Computed values

amorphous Ni50W24Ir14B12 by r2SCAN (remark: a learned potential made the glass) => phonon contribution to the entropy at room temperature 3.70 k_B per atom, E_ZPE 39.2 meV atom⁻¹
Fe4Co3 (R-3m) by r2SCAN => convex hull distance ΔE_hull 89 meV atom⁻¹, cohesive energy 4.80 eV atom⁻¹, N(EF) 0.47 per eV per atom, unenhanced Sommerfeld coefficient γ 7.77 mJ/(mol K²), crystal density 8.33 g cm⁻³
dysprosium ruthenium silicide DyRu₂Si₂ (#139) by PBEsol+DMFT => electronic specific-heat coefficient γ 5.650 mJ/(mol K²)
Zr₂VS₄Se₂ (#156) by PBEsol+DMFT => electronic specific-heat coefficient γ 20.430 mJ/(mol K²)